At the r²SCAN level, a CaAl2ON2(010) slab (space group Cmc21) shows a surface energy γ of 1.85 J/m^2.

At the r²SCAN level, the (0001) surface of Ni5BeGe3 (space group P63/mcm) (no spin) (remark: perhaps lowered by a distortion) shows a surface energy γ of 1.14 J/m^2.

According to r²SCAN, an alpha-LaS2(001) slab (LaS termination above S) has a surface energy γ of 0.89 J/m^2.

According to EAM (force field), an intermetallic ZrTi2Fe3(110) slab (space group P4/mmm) (film thickness 6.3 Å) has a surface energy γ of 2.01 J/m^2.

According to PBEsol, a BaGa3AlThN6(110) slab (space group P1) has a surface energy γ of 1.10 J/m^2.

According to r²SCAN, the (112) surface of YVFe11 (space group Imm2) has a surface energy γ of 2.28 J/m^2.

At the HSE06 level, an intermetallic MoCoNi2(001) slab (space group Cmcm) (film thickness 4.1 Å) (remark: doubtful: it includes the strain energy of another functional's geometry) shows a surface energy γ of 2.32 J/m^2.

According to r²SCAN, the (11-20) surface of La3Te2S (space group P-3m1) (8.6 Å film) has a surface energy γ of 0.82 J/m^2.

At the r²SCAN level, a Mg2Si2Sb3P(31-1) slab (space group C2) (remark: may be polar) shows a surface energy γ of 0.66 J/m^2.

According to r²SCAN, the (0001) surface of Sr2Ni5Ge3 (space group R-3m) (no spin) has a surface energy γ of 1.09 J/m^2.

At the r²SCAN level, a zinc blende AlSb(110) slab shows a surface energy γ of 0.65 J/m^2.

At the r2SCAN+rVV10 level, an Ag6Sn3Ge3Si4P12(100) slab (space group Cm) (remark: may be polar) shows a surface energy γ of 1.04 J/m^2.